Simulation summary

| Compound | Symmetry | Method | Width of the clear window above the lowest plasmon [eV] | Width of the hyperbolic range of photon energy [eV] | Chroma C* | Lightness L* | Redness a* | Yellowness b* |
|---|---|---|---|---|---|---|---|---|
| Ba5Bi6O18 | C2/c | DFT-r2SCAN | 0.44 | 0.00 | 17 | 34 | -9 | -15 |